First-principles data

- BaCuTiSe<sub>3</sub> in Cmcm: r²SCAN shifted to the HSE06 gap static index of refraction (electronic only) 2.80, high-frequency dielectric constant 7.85, refractive index n (λ = 589 nm) 3.28, birefringence Δn at long wavelengths 0.414, optical anisotropy Δn (589 nm) 0.827, threshold energy for direct absorption of 1 per micrometer 1.70 eV
- Sr<sub>3</sub>GeS<sub>4</sub> in Pmn2<sub>1</sub>: r²SCAN+rVV10 shifted to the HSE06 gap static index of refraction (electronic only) 2.32, high-frequency dielectric constant 5.38, refractive index n (λ = 589 nm) 2.48, birefringence Δn at long wavelengths 0.046, optical anisotropy Δn (589 nm) 0.043, V-number 9.1
- Ba3PuSe7 in Imm2: r²SCAN+rVV10 shifted to the HSE06 gap static index of refraction (electronic only) 2.64, high-frequency dielectric constant 6.98, refractive index n (λ = 589 nm) 2.52, birefringence Δn at long wavelengths 0.182, optical anisotropy Δn (589 nm) 0.445, threshold energy for direct absorption of 1 per micrometer 1.46 eV
- kroehnkite Na<sub>2</sub>Cu(SO<sub>4</sub>)<sub>2</sub>·2H<sub>2</sub>O: r²SCAN shifted to the HSE06 gap static index of refraction (electronic only) 1.57, high-frequency dielectric constant 2.46, refractive index n (λ = 589 nm) 1.58, birefringence Δn at long wavelengths 0.067, optical anisotropy Δn (589 nm) 0.075, V-number 59; vs experiment: refractive index 1.578 (kroehnkite, at 589 nm, biaxial crystal)
- TlBaUBr<sub>6</sub> in P-31c: r²SCAN+U shifted to the HSE06 gap static index of refraction (electronic only) 1.82, high-frequency dielectric constant 3.30, refractive index n (λ = 589 nm) 1.88, birefringence Δn at long wavelengths 0.041, optical anisotropy Δn (589 nm) 0.045, V-number 15
- CaBi<sub>2</sub>O(BO<sub>3</sub>)<sub>2</sub> in Pnma: r²SCAN shifted to the HSE06 gap with spin–orbit coupling static index of refraction (electronic only) 2.10, high-frequency dielectric constant 4.41, refractive index n (λ = 589 nm) 2.17, birefringence Δn at long wavelengths 0.126, optical anisotropy Δn (589 nm) 0.144, V-number 20
- barium trimolybdate in P2<sub>1</sub>/c: r²SCAN shifted to the HSE06 gap static index of refraction (electronic only) 2.20, high-frequency dielectric constant 4.84, refractive index n (λ = 589 nm) 2.28, birefringence Δn at long wavelengths 0.075, optical anisotropy Δn (589 nm) 0.085, V-number 20
- Ca<sub>3</sub>FeAlZr<sub>2</sub>SiO<sub>12</sub> in I-42d: r²SCAN+U shifted to the HSE06 gap static index of refraction (electronic only) 1.87, high-frequency dielectric constant 3.50, refractive index n (λ = 589 nm) 1.90, birefringence Δn at long wavelengths 0.005, optical anisotropy Δn (589 nm) 0.005, V-number 39
- MnThSe3 in Cmcm: r²SCAN shifted to the HSE06 gap static index of refraction (electronic only) 2.93, high-frequency dielectric constant 8.56, refractive index n (λ = 589 nm) 3.32, birefringence Δn at long wavelengths 0.086, optical anisotropy Δn (589 nm) 0.057, threshold energy for direct absorption of 1 per micrometer 2.18 eV
- gamma-sodium aluminate: r²SCAN shifted to the HSE06 gap static index of refraction (electronic only) 1.55, high-frequency dielectric constant 2.39, refractive index n (λ = 589 nm) 1.56, birefringence Δn at long wavelengths 0.006, optical anisotropy Δn (589 nm) 0.007, V-number 57; vs experiment: NaAlO2 (Pna21): refractive index 1.566 (at 589 nm)
- Mg<sub>3</sub>MnCl<sub>8</sub> in R-3m: r²SCAN+U+rVV10 shifted to the HSE06 gap static index of refraction (electronic only) 1.73, high-frequency dielectric constant 2.98, refractive index n (λ = 589 nm) 1.75, birefringence Δn at long wavelengths 0.030, optical anisotropy Δn (589 nm) 0.032, V-number 51
- C<sub>19</sub>H<sub>30</sub>I<sub>2</sub>N<sub>5</sub>Rh in P1: r²SCAN+rVV10 shifted to the HSE06 gap static index of refraction (electronic only) 1.79, high-frequency dielectric constant 3.19, refractive index n (λ = 589 nm) 1.83, birefringence Δn at long wavelengths 0.066, optical anisotropy Δn (589 nm) 0.066, V-number 27
- CaCoB<sub>14</sub> in Imma: r²SCAN shifted to the HSE06 gap static index of refraction (electronic only) 3.34, high-frequency dielectric constant 11.1, refractive index n (λ = 589 nm) 4.53, birefringence Δn at long wavelengths 0.143, optical anisotropy Δn (589 nm) 0.919, threshold energy for direct absorption of 1 per micrometer 1.70 eV
- CsPbBiI6 in P312: r²SCAN shifted to the HSE06 gap with spin–orbit coupling static index of refraction (electronic only) 2.28, high-frequency dielectric constant 5.19, refractive index n (λ = 589 nm) 2.63, birefringence Δn at long wavelengths 0.029, optical anisotropy Δn (589 nm) 0.118, threshold energy for direct absorption of 1 per micrometer 2.32 eV
- Sr<sub>3</sub>PbF<sub>8</sub> in I4/mmm: r²SCAN shifted to the HSE06 gap static index of refraction (electronic only) 1.56, high-frequency dielectric constant 2.44, refractive index n (λ = 589 nm) 1.57, birefringence Δn at long wavelengths 0.000, optical anisotropy Δn (589 nm) 0.000, V-number 59
- Ba2AuF6 in Cmce: r²SCAN shifted to the HSE06 gap static index of refraction (electronic only) 1.65, high-frequency dielectric constant 2.71, refractive index n (λ = 589 nm) 1.67, birefringence Δn at long wavelengths 0.057, optical anisotropy Δn (589 nm) 0.065, V-number 42